CaMgPt6 (Fm-3m, no. 225), boron interstitial by r²SCAN → binding energy of one added B atom 1.53 eV, volume that one added B atom takes up 10.2 Å³, change of the cell's net moment with one B atom added 0.00 μB